Computed values

Crystal, Symmetry, Theory, Result
cubic Y3AlN, Pm-3m, r2SCAN, DOS near EF (about ±0.4 eV) 0.380 states/eV per atom
orthorhombic Fe3AlGe2, Cmmm, HSE06, DOS near EF (about ±0.4 eV) 0.334 states/eV per atom; spin polarization P close to the Fermi level -7.39 %; maximum site-projected spin moment 2.724 μB
tetragonal TiPtS4, I4_1md, GFN1-xTB (tight binding), DOS near EF (about ±0.4 eV) 0.518 states/eV per atom
rhombohedral CsNiS2, R-3m, r2SCAN+rVV10, DOS near EF (about ±0.4 eV) 0.476 states/eV per atom; spin polarization P close to the Fermi level 95.30 %; maximum site-projected spin moment 0.908 μB